| compound | symmetry | theory | calculated DD-RSH-CAM direct–fundamental gap difference E_g,dir − E_g [eV] |
|---|---|---|---|
| tetragonal ordered In₀.₅Ga₀.₂₅Al₀.₂₅P | P4̄2c | DD-RSH-CAM with spin-orbit coupling | 0.00 |